Calculated properties

When monoclinic Rb$_4$OCl in C2/c is calculated with r²SCAN+rVV10, the plasma frequency is 1.47 eV, the rms Fermi velocity is 3.78 ×10⁵ m/s, the resistivity times mean free path is 90.9 ×10⁻¹⁶ Ω m², the lowest plasma frequency is 0.87 eV, the highest plasma frequency is 1.73 eV and the resistivity times mean free path along best axis is 62.2 ×10⁻¹⁶ Ω m².
We ran r2SCAN on tetragonal IrV$_2$Ta in P4$_2$/mmc and found that its plasma frequency is 3.68 eV, its rms Fermi velocity is 3.93 ×10⁵ m/s, its resistivity times mean free path is 14.9 ×10⁻¹⁶ Ω m², its lowest plasma frequency is 3.66 eV, its highest plasma frequency is 3.71 eV and its resistivity times mean free path along best axis is 14.5 ×10⁻¹⁶ Ω m².
We ran r2SCAN on tetragonal Al$_4$Mg$_8$Sr in I4/mmm and found that its plasma frequency is 4.82 eV, its rms Fermi velocity is 7.13 ×10⁵ m/s, its resistivity times mean free path is 16.4 ×10⁻¹⁶ Ω m², its lowest plasma frequency is 4.12 eV, its highest plasma frequency is 5.97 eV and its resistivity times mean free path along best axis is 11.7 ×10⁻¹⁶ Ω m².
We ran r2SCAN on orthorhombic NbTiP in Pnma and found that its plasma frequency is 3.18 eV, its rms Fermi velocity is 3.62 ×10⁵ m/s, its resistivity times mean free path is 18.7 ×10⁻¹⁶ Ω m², its lowest plasma frequency is 2.86 eV, its highest plasma frequency is 3.35 eV and its resistivity times mean free path along best axis is 17.2 ×10⁻¹⁶ Ω m².
When tetragonal Mo$_2$YSi$_2$C in P4/mmm is calculated with r2SCAN, the plasma frequency is 3.94 eV, the rms Fermi velocity is 4.44 ×10⁵ m/s, the resistivity times mean free path is 14.8 ×10⁻¹⁶ Ω m², the lowest plasma frequency is 3.76 eV, the highest plasma frequency is 4.03 eV and the resistivity times mean free path along best axis is 14.5 ×10⁻¹⁶ Ω m².
We ran r²SCAN+rVV10 on orthorhombic Y$_3$LaSb$_4$ in Cmmm and found that its plasma frequency is 1.76 eV, its rms Fermi velocity is 5.85 ×10⁵ m/s, its resistivity times mean free path is 96.5 ×10⁻¹⁶ Ω m², its lowest plasma frequency is 1.69 eV, its highest plasma frequency is 1.88 eV and its resistivity times mean free path along best axis is 86.5 ×10⁻¹⁶ Ω m².
When orthorhombic Zr$_4$N in Cmce is calculated with r2SCAN, the plasma frequency is 2.44 eV, the rms Fermi velocity is 2.91 ×10⁵ m/s, the resistivity times mean free path is 25.3 ×10⁻¹⁶ Ω m², the lowest plasma frequency is 2.30 eV, the highest plasma frequency is 2.59 eV and the resistivity times mean free path along best axis is 22.5 ×10⁻¹⁶ Ω m².
We ran r2SCAN on monoclinic ScYb$_2$SbO$_6$ in P2$_1$/c and found that its plasma frequency is 0.63 eV, its rms Fermi velocity is 0.84 ×10⁵ m/s, its resistivity times mean free path is 196 ×10⁻¹⁶ Ω m², its lowest plasma frequency is 0.54 eV, its highest plasma frequency is 0.71 eV and its resistivity times mean free path along best axis is 161 ×10⁻¹⁶ Ω m².
When trigonal In$_2$CaGe$_2$ in P$\bar{3}$m1 is calculated with r2SCAN, the plasma frequency is 1.66 eV, the rms Fermi velocity is 5.20 ×10⁵ m/s, the resistivity times mean free path is 103 ×10⁻¹⁶ Ω m², the lowest plasma frequency is 1.25 eV, the highest plasma frequency is 1.83 eV and the resistivity times mean free path along best axis is 91.9 ×10⁻¹⁶ Ω m².
When orthorhombic Al$_8$Rh$_2$Ru in Immm is calculated with r2SCAN, the plasma frequency is 3.63 eV, the rms Fermi velocity is 5.31 ×10⁵ m/s, the resistivity times mean free path is 21.4 ×10⁻¹⁶ Ω m², the lowest plasma frequency is 2.96 eV, the highest plasma frequency is 4.27 eV and the resistivity times mean free path along best axis is 18.0 ×10⁻¹⁶ Ω m².
When monoclinic Sc$_6$GeS$_3$ in P2$_1$/m is calculated with r2SCAN, the plasma frequency is 1.86 eV, the rms Fermi velocity is 1.94 ×10⁵ m/s, the resistivity times mean free path is 29.7 ×10⁻¹⁶ Ω m², the lowest plasma frequency is 1.73 eV, the highest plasma frequency is 1.94 eV and the resistivity times mean free path along best axis is 27.8 ×10⁻¹⁶ Ω m².
When orthorhombic Cu$_3$ZrHf in Cmcm is calculated with r2SCAN, the plasma frequency is 3.22 eV, the rms Fermi velocity is 3.13 ×10⁵ m/s, the resistivity times mean free path is 16.1 ×10⁻¹⁶ Ω m², the lowest plasma frequency is 2.22 eV, the highest plasma frequency is 3.94 eV and the resistivity times mean free path along best axis is 10.8 ×10⁻¹⁶ Ω m².